Calculated properties

r2SCAN+rVV10 gives Cd(CH4N2S)2(SCN)2·2H2O [P-1, #2] an E_above_hull of 88 meV/atom, a cohesive energy of 4.05 eV per atom and a calculated density of 2.06 g/cm³.
PET-OMat-S (machine-learned potential) predicts that LaRh2PtB [P4/mmm] has an average volume per atom of 16 Å^3/atom.
HSE06+D3 predicts that a two-dimensional (2D) nanosheet of MoSeTe [Pnnm, #58] (layer number N = 1) has a surface IP of 5.4 eV.
DFT (r2SCAN) gives RuScYO6 [P-31c, #163] a bulk elastic modulus of 153 GPa.
r2SCAN+U gives Fe3TiV2(PO4)6 [P1] a mh* (4° from a) of 21 m₀ and an effective mass of holes in a direction inclined at 11° to [01−1] of 42 m₀.
r2SCAN+rVV10 predicts that PuAcCs2S4 [P2/m, #10] has a Nv at 300 K of 9.4e+19 per cm³, an energy separation to the next valence band of the same spin of 0.01 eV and an energy separation between the spin-up and spin-down valence-band maxima of 1.55 eV.
r2SCANh predicts that Sn7MgBa8O16 [Cm, #8] has a magnetization M of 0.0 Bohr magnetons per atom.
DFT (r2SCAN) gives SnPt2Y [Cmcm, #63] a Re(ε) at 633 nm of -0.87 and an imaginary part of the relative permittivity at 633 nm of 16.
r2SCAN+rVV10 gives CdSb4Te7 [P-3m1, #164] a theoretical minimum direct band gap of 0.312 eV.
DFT (r2SCAN) gives Ga4In5Mg [P4/mmm, #123] (remark: elastically unstable) a calculated density of 6.47 g/cm³.
B3LYP predicts that AlGa3InP5 [R3m, #160] has a theoretical electronic band gap of 2.1 eV.
r2SCAN+rVV10 predicts that CoS2(100) (Pa-3) covered by La(100) (Fm-3m) has a W_sep of 5.46 J/m2, a closest atomic contact across the interface of 2.63 angstrom and a contact potential difference Φ(La) − Φ(CoS2) of -2.11 eV.